Calculated properties

tetragonal magnesium difluoride, interstitial Cu atom, under the most favorable growth conditions for the defect by r2SCAN with HSE06 band edges => formation energy at the VBM for charge state +3 -4.95 eV, formation energy at the VBM for charge state +2 -4.82 eV, formation energy at the VBM for charge state +1 -1.45 eV, formation energy at the VBM for charge state 0 6.25 eV, formation energy at the VBM for charge state -1 14.00 eV
monoclinic Zn2Ge2As3P (C2, no. 5), Sb atom occupying a Ge lattice site, under the most favorable growth conditions for the defect by r2SCAN with HSE06 band edges => formation energy at the VBM for charge state +1 0.33 eV, formation energy at the VBM for charge state 0 1.46 eV, formation energy at the VBM for charge state -1 2.92 eV, formation energy at the VBM for charge state -2 4.85 eV